Simulation summary

crystal & space group & theory & result \\
\hline
Gd1 O1 P1 Zn1 & R$\bar{3}$m & MACE-MPA-0 (machine-learned potential) & cell volume V (hexagonal axes) 410.9 Å³; number of formula units Z 6; volume per atom 17.12 Å³ \\
fcc In & - & PBE & cell volume V (4 atoms) 108.1 Å³ \\
Eu3 Se2 Sn2 Te3 & C2/m & PBEsol & cell volume V 603.9 Å³; number of formula units Z 2 \\
HfZr3O8 & Immm & PBE & cell volume V (24 atoms) 312.4 Å³ \\
Cd1 P2 & I4$_1$22 & r2SCAN+rVV10 & cell volume V 264.6 Å³; number of formula units Z 4 \\
Ru2NbO6 & Pmmn & r²SCAN & cell volume V 395.3 Å³; number of atoms in the cell 36 \\
Cu2MoO4 & P4/nbm & r2SCAN+U & cell volume V 187.2 Å³; number of formula units Z 2; volume per atom 13.37 Å³ \\
As1 Bi1 S3 & Pnma & r²SCAN & cell volume V 494.2 Å³; number of atoms in the cell 20 \\
C1 Si5 Sn2 & P3m1 & r²SCAN & cell volume V (Z = 1) 167.0 Å³; volume per atom 20.87 Å³ \\
LaCu2Sn2 & P21/m & r²SCAN & cell volume V (10 atoms) 214.6 Å³ \\
Cl11 Cs7 Fe2 & C2/m & r2SCAN+U+rVV10 & cell volume V 1241 Å³; number of formula units Z 2 \\
Si2SnGe & Fmm2 & r²SCAN & cell volume V 406.9 Å³; number of atoms in the cell 16 \\
GaAlTe2 & P-6m2 & rVV10 & cell volume V 255.8 Å³; number of formula units Z 2 \\
Cd1 Fe1 In5 & Ama2 & PET-OMat-S (machine-learned potential) & cell volume V 639.2 Å³; number of formula units Z 4 \\
Ga2 N1 Sc6 & Fm$\bar{3}$m & r²SCAN & cell volume V 675.7 Å³; number of atoms in the cell 36 \\
Ba2 Cd1 Na6 O6 & P$\bar{3}$1m & r2SCAN+rVV10 & cell volume V (15 atoms) 231.4 Å³ \\
C$_6$H$_7$NO$_6$S$_2$ & P$\bar{1}$ & r2SCAN+rVV10 & cell volume V 454.1 Å³; number of formula units Z 2 \\
Bi4 Hf3 Pd4 & Amm2 & r²SCAN & cell volume V (22 atoms) 529.5 Å³; volume per atom 24.07 Å³ \\
Nb1 Pt6 Zn1 & Cmmm & PET-OMat-S (machine-learned potential) & cell volume V (Z = 6) 748.0 Å³ \\
Ti2TaIr & P42/mmc & PET-MAD-S 1.6 (machine-learned potential) & cell volume V (Z = 2) 129.3 Å³ \\
ZnAl2SnN4 & Pm & r²SCAN & cell volume V (8 atoms) 95.41 Å³ \\
SnGe3 & P3m1 & revPBE+D3(BJ) & cell volume V 208.3 Å³; number of formula units Z 2 \\
ZrO2 & Pbcn & rigid-ion Morse (force field) & cell volume V 458.5 Å³; number of formula units Z 12 \\
sulvanite-type Cu$_3$TaSe$_4$ & - & r2SCAN+rVV10 & cell volume V (8 atoms) 177.0 Å³ \\